Computed values

1. Ca2Ni3Ge2 (Pmma): r²SCAN E_above_hull 0.0 meV per atom, cohesive energy per atom 4.21 eV atom⁻¹, total density of states (TDOS) at E_F 0.56 per eV per atom, bare electronic specific heat coefficient γ 9.17 mJ/(mol K²), theoretical density 5.35 g/cm³
2. TiPd7 (I4/mmm): r²SCAN E_above_hull 9 meV per atom, cohesive energy per atom 4.55 eV atom⁻¹, total density of states (TDOS) at E_F 0.81 per eV per atom, bare electronic specific heat coefficient γ 15.20 mJ/(mol K²), theoretical density 11.08 g/cm³
3. Zr2TcIr (Fm-3m): r²SCAN E_above_hull 0.0 meV per atom, cohesive energy per atom 6.99 eV atom⁻¹, total density of states (TDOS) at E_F 0.22 per eV per atom, bare electronic specific heat coefficient γ 2.12 mJ/(mol K²), theoretical density 11.14 g/cm³, formation enthalpy with spin-orbit coupling -0.793 eV atom⁻¹
4. Cu5GaSe6 (Fmm2): r²SCAN E_above_hull 3 meV per atom, cohesive energy per atom 3.45 eV atom⁻¹, total density of states (TDOS) at E_F 0.69 per eV per atom, bare electronic specific heat coefficient γ 19.7 mJ/(mol K²), theoretical density 5.76 g/cm³
5. Eu2MgNbO6 (P21/c): r²SCAN E_above_hull 0.0 meV per atom, cohesive energy per atom 6.19 eV atom⁻¹, total density of states (TDOS) at E_F 1.01 per eV per atom, bare electronic specific heat coefficient γ 23.9 mJ/(mol K²), theoretical density 6.96 g/cm³
6. K2YPaS4 (P2/m): r2SCAN+rVV10 E_above_hull 51 meV per atom, cohesive energy per atom 5.12 eV atom⁻¹, total density of states (TDOS) at E_F 0.27 per eV per atom, bare electronic specific heat coefficient γ 5.04 mJ/(mol K²), theoretical density 4.24 g/cm³, formation enthalpy with spin-orbit coupling -1.949 eV atom⁻¹
7. ordered LiMg0.25Cd0.75 (P-4m2): r²SCAN E_above_hull 2 meV per atom, cohesive energy per atom 1.62 eV atom⁻¹, total density of states (TDOS) at E_F 0.34 per eV per atom, bare electronic specific heat coefficient γ 1.62 mJ/(mol K²), theoretical density 4.28 g/cm³
8. CaFe3Al9 (C2/m): r²SCAN E_above_hull 1 meV per atom, cohesive energy per atom 3.99 eV atom⁻¹, total density of states (TDOS) at E_F 0.34 per eV per atom, bare electronic specific heat coefficient γ 10.5 mJ/(mol K²), theoretical density 3.77 g/cm³
9. ScRhAl2 (Cmcm): r²SCAN E_above_hull 52 meV per atom, cohesive energy per atom 5.03 eV atom⁻¹, total density of states (TDOS) at E_F 0.58 per eV per atom, bare electronic specific heat coefficient γ 5.48 mJ/(mol K²), theoretical density 4.93 g/cm³
10. HfFeSi (P-62m): r²SCAN E_above_hull 16 meV per atom, cohesive energy per atom 5.90 eV atom⁻¹, total density of states (TDOS) at E_F 0.36 per eV per atom, bare electronic specific heat coefficient γ 2.58 mJ/(mol K²), theoretical density 9.82 g/cm³, formation enthalpy with spin-orbit coupling -0.671 eV atom⁻¹
11. La3Co2Zn2 (C2/m): r²SCAN E_above_hull 45 meV per atom, cohesive energy per atom 3.62 eV atom⁻¹, total density of states (TDOS) at E_F 0.64 per eV per atom, bare electronic specific heat coefficient γ 10.57 mJ/(mol K²), theoretical density 6.56 g/cm³
12. Mg8Cu2Au (C2/m): r²SCAN E_above_hull 58 meV per atom, cohesive energy per atom 2.42 eV atom⁻¹, total density of states (TDOS) at E_F 0.33 per eV per atom, bare electronic specific heat coefficient γ 8.5 mJ/(mol K²), theoretical density 4.15 g/cm³, formation enthalpy with spin-orbit coupling -0.157 eV atom⁻¹
13. Mg8Zn2In (C2/m): r²SCAN E_above_hull 68 meV per atom, cohesive energy per atom 1.75 eV atom⁻¹, total density of states (TDOS) at E_F 0.40 per eV per atom, bare electronic specific heat coefficient γ 10.3 mJ/(mol K²), theoretical density 3.08 g/cm³
14. HgAlTe2 (I4/mcm): r2SCAN+rVV10 E_above_hull 90 meV per atom, cohesive energy per atom 2.68 eV atom⁻¹, total density of states (TDOS) at E_F 0.27 per eV per atom, bare electronic specific heat coefficient γ 2.52 mJ/(mol K²), theoretical density 6.74 g/cm³, formation enthalpy with spin-orbit coupling -0.295 eV atom⁻¹
15. Ca2PtGe2 (P4/mbm): r²SCAN E_above_hull 63 meV per atom, cohesive energy per atom 4.36 eV atom⁻¹, total density of states (TDOS) at E_F 0.23 per eV per atom, bare electronic specific heat coefficient γ 2.75 mJ/(mol K²), theoretical density 6.71 g/cm³, formation enthalpy with spin-orbit coupling -0.826 eV atom⁻¹
16. ordered Mg0.2Zn0.8Au (P4/mmm): r²SCAN E_above_hull 10 meV per atom, cohesive energy per atom 2.77 eV atom⁻¹, total density of states (TDOS) at E_F 0.23 per eV per atom, bare electronic specific heat coefficient γ 1.06 mJ/(mol K²), theoretical density 13.2 g/cm³, formation enthalpy with spin-orbit coupling -0.307 eV atom⁻¹
17. SrPd4Si (Pmma): r²SCAN E_above_hull 112 meV per atom, cohesive energy per atom 4.42 eV atom⁻¹, total density of states (TDOS) at E_F 0.33 per eV per atom, bare electronic specific heat coefficient γ 4.68 mJ/(mol K²), theoretical density 8.32 g/cm³
18. Pu3PbH (Pm-3m): r²SCAN E_above_hull 0.0 meV per atom, cohesive energy per atom 3.52 eV atom⁻¹, total density of states (TDOS) at E_F 2.42 per eV per atom, bare electronic specific heat coefficient γ 28.50 mJ/(mol K²), theoretical density 13.44 g/cm³, formation enthalpy with spin-orbit coupling -0.498 eV atom⁻¹
19. Mg8CuIn2 (Immm): r²SCAN E_above_hull 36 meV per atom, cohesive energy per atom 2.10 eV atom⁻¹, total density of states (TDOS) at E_F 0.33 per eV per atom, bare electronic specific heat coefficient γ 8.6 mJ/(mol K²), theoretical density 3.44 g/cm³
20. Sc2RhSi3 (P63/mmc): r²SCAN E_above_hull 43 meV per atom, cohesive energy per atom 5.46 eV atom⁻¹, total density of states (TDOS) at E_F 0.29 per eV per atom, bare electronic specific heat coefficient γ 4.02 mJ/(mol K²), theoretical density 4.58 g/cm³
21. Ba2FeAs2 (Ibam): r2SCAN+rVV10 E_above_hull 61 meV per atom, cohesive energy per atom 4.09 eV atom⁻¹, total density of states (TDOS) at E_F 0.08 per eV per atom, bare electronic specific heat coefficient γ 0.90 mJ/(mol K²), theoretical density 5.38 g/cm³
22. NbCo2Ni (P4/mmm): r²SCAN E_above_hull 38 meV per atom, cohesive energy per atom 5.23 eV atom⁻¹, total density of states (TDOS) at E_F 0.30 per eV per atom, bare electronic specific heat coefficient γ 2.80 mJ/(mol K²), theoretical density 9.42 g/cm³
23. Ta6Mn5Fe (Immm): r²SCAN E_above_hull 21 meV per atom, cohesive energy per atom 5.82 eV atom⁻¹, total density of states (TDOS) at E_F 0.45 per eV per atom, bare electronic specific heat coefficient γ 12.8 mJ/(mol K²), theoretical density 13.87 g/cm³, formation enthalpy with spin-orbit coupling -0.117 eV atom⁻¹
24. AcPdSbH (P3m1): r²SCAN E_above_hull 0.0 meV per atom, cohesive energy per atom 4.10 eV atom⁻¹, total density of states (TDOS) at E_F 0.24 per eV per atom, bare electronic specific heat coefficient γ 2.28 mJ/(mol K²), theoretical density 8.99 g/cm³, formation enthalpy with spin-orbit coupling -0.970 eV atom⁻¹